| Compound | Space group | Method | Volume of the unit cell (Z = 4) [Å³] |
|---|---|---|---|
| RuGa | Immm | r2SCAN+SOC | 113.9 |